DFT results

| compound | symmetry | theory | remark | result |
|---|---|---|---|---|
| Hf2V2CN3 | C2/m, monoclinic | MACE-MPA-0 (machine-learned potential) | - | cell volume 169.5 Å³; number of formula units Z 2; volume per atom 10.59 Å³ |
| InGaAsSb | Ima2, orthorhombic | PET-OMAD-S (machine-learned potential) | - | volume of the conventional unit cell 908.2 Å³; number of formula units Z 8; volume per atom 28.38 Å³ |
| FeNi5P | P4/mmm, tetragonal | GGA-PBEsol | - | conventional cell volume 77.29 Å³; number of formula units Z 1 |
| Cd2ZnSSe2 | Cmc2_1, orthorhombic | GGA-PBEsol | - | unit cell volume (24 atoms) 597.6 Å³ |
| low-temperature orthorhombic La2NiO4 | - | r²SCAN | - | volume of the unit cell (Z = 4) 378.8 Å³ |
| Pd7Au5 | C2/m, monoclinic | r²SCAN | - | cell volume V 383.3 Å³; number of formula units Z 2 |
| AgNpTiS4 | Imma, orthorhombic | r²SCAN | - | unit cell volume (28 atoms) 627.8 Å³ |
| orthorhombic Cd2SnO4 | - | GGA-PBE | - | unit cell volume 184.0 Å³; number of formula units Z 2 |
| HgAlCrF5 | C2/c | r²SCAN+U | - | volume of the unit cell 543.0 Å³; number of atoms in the cell 32 |
| Co5Ir | C2/m, monoclinic | r²SCAN | - | conventional cell volume 140.5 Å³; number of atoms in the cell 12 |
| AuPd3 | Cmmm, orthorhombic | MS0 | - | unit-cell volume 120.8 Å³; number of atoms in the cell 8; volume per atom 15.10 Å³ |
| KRuF6 | R-3, rhombohedral | r²SCAN | doubtful | unit cell volume (hexagonal axes) 492.8 Å³; number of formula units Z 3; volume per atom 20.53 Å³ |
| In | R-3m, rhombohedral | GGA-PBEsol | - | conventional cell volume (hexagonal axes, 3 atoms) 78.06 Å³ |
| Ti3Al | Pm-3n, cubic | r²SCAN | - | cell volume V (Z = 2) 133.3 Å³ |
| Y2W | I4/mmm, tetragonal | HSE03 | - | unit cell volume (6 atoms) 159.3 Å³; volume per atom 26.55 Å³ |
| Cs3Ag2Br | P4/mmm, tetragonal | HSE | - | cell volume (6 atoms) 272.9 Å³ |
| Ba2Sc2O5 | Ima2, orthorhombic | HSE | - | volume of the conventional unit cell 584.3 Å³; number of formula units Z 4 |
| TlFeCl3 | C2/c, monoclinic | r²SCAN+U+rVV10 | - | volume of the conventional unit cell (Z = 4) 489.8 Å³ |
| MoNi3 | Pm-3m, cubic | EAM (force field) | - | unit-cell volume 47.20 Å³; number of atoms in the cell 4 |
| Ba3IrO5 | Pnma, orthorhombic | r²SCAN | - | cell volume V 641.5 Å³; number of formula units Z 4 |
| Ta2W3Ge2Si8 | Fmm2 | MACE-MPA-0 (machine-learned potential) | - | cell volume 847.3 Å³; number of formula units Z 4 |
| Fe14CoAl | Cmmm, orthorhombic | r²SCAN | - | unit cell volume (32 atoms) 376.6 Å³ |
| Cs2La2ZnCdSe6 | Amm2 | GGA-PBEsol | - | unit cell volume 777.0 Å³; number of formula units Z 2 |
| MnPd2Ga | I4/mmm | LDA | - | unit cell volume (8 atoms) 108.9 Å³; volume per atom 13.61 Å³ |